Calculated properties

## Ga7Y2 (P-3m1), (11-20) surface
r2SCAN results
surface energy σ: 0.8 J/m²

## La5C2Br9 (Pnma)
r2SCAN+rVV10 results
formation energy: -1.9 eV/atom

## C2N2Se3 (Pnma)
rVV10 results
shear modulus (VRH average): 6.72 GPa
VRH Young's modulus: 17.44 GPa
isotropic Poisson ratio (VRH): 0.298

## Ba2SrSeO6 (Fm-3m), Li on Sr's site
r2SCAN with HSE06 band edges results
emission bandwidth at 300 K for electron capture by a center of charge 0: 0.64 eV